Calculated properties

Q: What does HISS+SOC give for Pt5AgSi [P4/mmm]?
A: The unit-cell volume (Z = 1) is 107.7 Å³.

Task: estimate the r2SCAN result for MgZn7S6Se2 [P3m1].
Answer: unit-cell volume 331.0 Å³ and number of formula units Z 1

Q: What does PET-OMat-S (machine-learned potential) give for LaRuCoSi2 [I-4m2]?
A: The unit-cell volume (Z = 2) is 170.7 Å³.

Task: estimate the r2SCAN result for YPtGa3 [Pnma].
Answer: unit-cell volume (20 atoms) 373.6 Å³